According to perturbation theory (r²SCAN), In2GeS (space group Pna21) (temperature: 900, bands: hse06, carriers: holes, doping: 19) has an electronic relative permittivity εel provided to AMSET of 11.4.
According to r²SCAN+U, CuCrTaO6 (space group P42nm) has an energy above hull (E_hull) of 75 meV per atom, a calculated density of 7.04 g/cm^3 and a heat of formation with spin-orbit effects included of -2.061 eV per atom.
At the r²SCAN level, Pr₂O₂(CO₃) (space group #63) shows a density of states effective mass for electrons of 1.7 m₀, an electron effective density of states (Nc) at 300 K of 5.8e+19 cm⁻³, a CB1–CB2 separation of 0.00 eV, a hole eff. mass of 1.9 m₀, an effective hole mass for density of states calculations of 3.1 m₀ and an effective density of states in the valence band at 300 K of 1.4e+20 cm⁻³.
According to r²SCAN, Mg₂InSbN₄ (space group #31) has a bulk modulus B of 131 GPa.
At the r²SCAN+U level, CsCuRu2O8 (space group R-3) shows a net magnetic moment μ of 0.17 μB/atom.
According to r²SCAN, W6Mo (space group R-3) has an absorptive part of the interband relative permittivity at 3 eV of 21 and an absorptive part of the interband relative permittivity at 5 eV of 21.
At the r²SCAN+rVV10 level, CHLiO2 (space group C2/c) (remark: elastically unstable) shows a calculated density of 1.49 g/cm^3.
At the r²SCAN+D4 level, Sb₂Po₃ (space group #166) shows a volume per atom of 34.9 Å³/atom.